K2PrErSe4 [#10] was studied in r2SCAN+rVV10 shifted to the HSE06 gap, where its n(0) equals 2.29, its high-frequency dielectric constant equals 5.25, its refractive index n (λ = 589 nm) equals 2.45, its long-wavelength birefringence equals 0.139, its birefringence at 589 nm equals 0.195 and its photon energy hν at the 1 per micron onset of direct absorption equals 3.19 eV.
Within r2SCAN shifted to the HSE06 gap, MgTiSiO5 [Cc] is found to have a n(0) of 1.90, a high-frequency dielectric constant of 3.59, a refractive index n (λ = 589 nm) of 1.94, a long-wavelength birefringence of 0.109, a birefringence at 589 nm of 0.130 and an Abbe number (ν_d) of 27.
Within r2SCAN+rVV10 shifted to the HSE06 gap, AgCuTiTe3 [#12] is found to have a n(0) of 4.26, a high-frequency dielectric constant of 18.2, a refractive index n (λ = 589 nm) of 3.65, a long-wavelength birefringence of 0.767, a birefringence at 589 nm of 0.673 and a photon energy hν at the 1 per micron onset of direct absorption of 0.71 eV.
Within r2SCAN+rVV10 shifted to the HSE06 gap, Cs4InCl5 [I4] is found to have a n(0) of 1.71, a high-frequency dielectric constant of 2.94, a refractive index n (λ = 589 nm) of 1.76, a long-wavelength birefringence of 0.007, a birefringence at 589 nm of 0.010 and an Abbe number (ν_d) of 23.